DFT results

crystal & space group & method & remark & result \\
\hline
NaInTe2 & I4/mcm & r2SCAN+rVV10 & - & volume of the unit cell 494.4 Å³; number of formula units Z 4 \\
C2Cl4N3P & Cmcm & DFT-LDA & - & volume of the unit cell (40 atoms) 709.4 Å³; volume per atom 17.73 Å³ \\
BaCa2PSb & P4mm & r2SCAN-L & - & volume of the unit cell (Z = 1) 188.7 Å³ \\
ZnSnO3 & C2 & DFT (PBEsol) & - & volume of the unit cell (Z = 2) 166.7 Å³ \\
HfMoN2 & P-6m2 & PET-MAD-S 1.6 (machine-learned potential) & - & volume of the unit cell 42.40 Å³; number of formula units Z 1; volume per atom 10.60 Å³ \\
FrTlInCl3 & Cmmm & r2SCAN+SOC & - & volume of the unit cell (24 atoms) 904.0 Å³; volume per atom 37.67 Å³ \\
rocksalt YAs & - & DFT (PBEsol) & - & volume of the unit cell (8 atoms) 190.2 Å³ \\
BaLaFe3O7 & Cmm2 & r2SCAN+U & - & volume of the unit cell (Z = 4) 740.2 Å³; volume per atom 15.42 Å³ \\
M'-type YTaO4 & - & PW91 & - & volume of the unit cell (12 atoms) 150.4 Å³; volume per atom 12.53 Å³ \\
BaAg6O4 & Pnna & HSE06 hybrid DFT & - & volume of the unit cell 796.0 Å³; number of atoms in the cell 44 \\
La2LuSe3 & P-3m1 & r2SCAN meta-GGA & - & volume of the unit cell 157.4 Å³; number of formula units Z 1 \\
Ba5Cr5O14 & C2/m & r2SCAN+U & - & volume of the unit cell (Z = 2) 681.1 Å³ \\
SnVSe4 & Pc & DFT (PBEsol) & - & volume of the unit cell (12 atoms) 265.3 Å³ \\
Ca2Pt4Ge3 & Cmce & r2SCAN meta-GGA & - & volume of the unit cell 644.8 Å³; number of formula units Z 4; volume per atom 17.91 Å³ \\
InB3N3P & Pmm2 & GFN1-xTB (tight binding) & doubtful: it relaxed to a cell whose proportions differ from the given one's by over 8% & volume of the unit cell (8 atoms) 118.3 Å³ \\
Ta3Rh & Pm-3n & r2SCAN meta-GGA & - & volume of the unit cell (8 atoms) 135.7 Å³ \\
GeZrO4 & Cmmm & DFT (PBEsol) & - & volume of the unit cell (Z = 2) 133.6 Å³; volume per atom 11.13 Å³ \\
NbGa12 & Im-3 & BEEF-vdW & - & volume of the unit cell (26 atoms) 480.6 Å³ \\
ordered Ge0.25Sn0.75O & P4mm & r2SCAN+rVV10 & - & volume of the unit cell 130.2 Å³; number of atoms in the cell 8 \\
HfNb2O4 & I4_1/amd & r2SCAN meta-GGA & - & volume of the unit cell 310.5 Å³; number of formula units Z 4 \\
YScO2 & R-3m & r2SCAN meta-GGA & - & volume of the unit cell (hexagonal axes, Z = 3) 186.6 Å³ \\
ZnGa2SSe3 & P1 & DFT (PBEsol) & - & volume of the unit cell (7 atoms) 159.2 Å³ \\
MgZn2O3 & P3m1 & DFT (PBEsol) & - & volume of the unit cell (12 atoms) 142.4 Å³ \\
C6H11N2O4P & C222_1 & r2SCAN+rVV10 & - & volume of the unit cell (96 atoms) 853.4 Å³; volume per atom 8.890 Å³ \\